Computed values

When Ru4GeSi3 (R3) is calculated with r2SCAN, the cell volume V (hexagonal axes) is 320.2 Å³, the number of formula units Z is 3 and the volume per atom is 13.34 Å³.
We ran vdW-DF2 on Sn4Ge2S3Te3 (P2/m) and found that its volume of the unit cell is 375.8 Å³ and its number of formula units Z is 1.
When SnSiO4 (I41md) is calculated with SevenNet-l3i5 (machine-learned potential), the unit cell volume is 248.2 Å³ and the number of formula units Z is 4.
We ran r2SCAN on LaNi3Si2 (P6/mmm) and found that its cell volume (Z = 1) is 88.92 Å³ and its volume per atom is 14.82 Å³.
When PbO2 (Pnma) is calculated with r2SCAN, the volume of the conventional unit cell (12 atoms) is 160.0 Å³.
We ran r2SCAN on NbCoNi (Cmcm) and found that its unit-cell volume (Z = 4) is 156.5 Å³.
We ran PBEsol on rock-salt PbSe and found that its unit cell volume is 227.1 Å³, its number of atoms in the cell is 8 and its volume per atom is 28.39 Å³.
We ran HSE06 on La12Zn3Al (P4/mmm) and found that its unit-cell volume (16 atoms) is 499.9 Å³.
We ran MACE-MPA-0 (machine-learned potential) on Fe2SiGe (P21) and found that its unit cell volume is 93.76 Å³ and its number of formula units Z is 2.
We ran PBEsol on GaB3Sb4 (Pmm2) and found that its unit cell volume (Z = 1) is 160.8 Å³.
When Sc2PtPd (P4/mmm) is calculated with LDA, the volume of the conventional unit cell is 67.20 Å³, the number of atoms in the cell is 4 and the volume per atom is 16.80 Å³.
When SnZr3Ge4 (P-43m) is calculated with PBEsol, the volume of the unit cell (Z = 1) is 227.2 Å³.
When CuSe2Cl (I212121) is calculated with r²SCAN+rVV10, the unit cell volume is 381.9 Å³ and the number of atoms in the cell is 16.
When Th2CN (R-3m) is calculated with r2SCAN, the volume of the unit cell (hexagonal axes) is 220.9 Å³ and the number of atoms in the cell is 12.
When Ta2TiGe2Si4 (C222) is calculated with PBE, the unit cell volume (Z = 2) is 271.4 Å³.
When MnCoRhSi (F-43m) is calculated with r2SCAN, the unit cell volume is 194.7 Å³ and the number of atoms in the cell is 16.
When 2H-Ag is calculated with GFN1-xTB (tight binding), the conventional cell volume is 37.87 Å³ and the number of atoms in the cell is 2.
We ran LDA on Ag3PO4 (R3c) and found that its unit-cell volume (hexagonal axes) is 618.6 Å³ and its number of formula units Z is 6.
We ran HSE06 on BaCdIn3 (I-4m2) and found that its volume of the conventional unit cell (Z = 2) is 296.0 Å³.
We ran PET-OMAD-S (machine-learned potential) on Ir2CuAl6 (P-3m1) and found that its volume of the unit cell is 147.8 Å³ and its number of atoms in the cell is 9.
When half-Heusler ZrNiSn is calculated with r²SCAN+rVV10, the conventional cell volume (Z = 4) is 226.3 Å³ and the volume per atom is 18.86 Å³.
We ran r2SCAN on W33C46 (P321) and found that its cell volume is 767.9 Å³ and its number of formula units Z is 1.
We ran r2SCAN on In3Al2P2As3 (R3m) and found that its volume of the conventional unit cell (hexagonal axes, 30 atoms) is 752.2 Å³.
When InAl3AsSb3 (Amm2) is calculated with PBEsol+SOC, the conventional cell volume is 460.8 Å³ and the number of formula units Z is 2.
When NdCu2Ga2 (I4/mmm) is calculated with r2SCAN, the unit cell volume is 176.6 Å³, the number of atoms in the cell is 10 and the volume per atom is 17.66 Å³.
When Ta5TiIn2 (I4/mmm) is calculated with PET-OMAD-S (machine-learned potential), the volume of the conventional unit cell is 291.8 Å³ and the number of formula units Z is 2.
We ran PBEsol on ZnTe (P6222) and found that its unit cell volume is 150.9 Å³, its number of atoms in the cell is 6 and its volume per atom is 25.15 Å³.
When TaNbC2 (R-3m) is calculated with LDA, the conventional cell volume (hexagonal axes) is 130.4 Å³ and the number of formula units Z is 3.
We ran PBE on GeSiN2O (Cc) and found that its conventional cell volume (20 atoms) is 263.5 Å³.
We ran r²SCAN+rVV10 on Ba8PdPt3 (R-3m) and found that its conventional cell volume (hexagonal axes) is 1601 Å³, its number of atoms in the cell is 36 and its volume per atom is 44.48 Å³.
When ZrTaHf6 (Amm2) is calculated with MACE-MPA-0 (machine-learned potential) (remark: doubtful: it relaxed to a cell whose proportions differ from the given one's by over 8%), the volume of the conventional unit cell is 353.1 Å³ and the number of formula units Z is 2.
We ran r2SCAN on LaAlO3 (Imma) and found that its unit-cell volume is 218.2 Å³ and its number of formula units Z is 4.